Computed values

According to PET-OMat-S (machine-learned potential), B<sub>6</sub>Nd (#221) (remark: not the ground state) has a volume of the conventional unit cell (Z = 1) of 70.64 Å³.